Computed values

the tetragonal FePd8(301) surface in I4/mmm was studied in r²SCAN, where its adsorption energy of whole H2S in r2SCAN equals -0.77 eV.